Simulation summary

amorphous Ge30Si30Se40
functional: r2SCAN+rVV10
remark: a learned potential made the glass; this method failed its lab check; its conductivities tend to be low
Allen-Feldman thermal conductivity (600 K): 0.219 W/(m K)

melt-quenched amorphous Ta₂₄.₃Hf₃.₂Ti₁.₈O₇₀.₇
functional: r2SCAN+rVV10
remark: a learned potential made the glass; this method failed its lab check; its conductivities tend to be low
Allen-Feldman thermal conductivity (100 K): 0.354 W/(m K)
Allen-Feldman thermal conductivity (150 K): 0.475 W/(m K)
Allen-Feldman thermal conductivity (200 K): 0.563 W/(m K)
Allen-Feldman thermal conductivity (250 K): 0.627 W/(m K)
Allen-Feldman thermal conductivity (400 K): 0.739 W/(m K)
Allen-Feldman thermal conductivity (500 K): 0.776 W/(m K)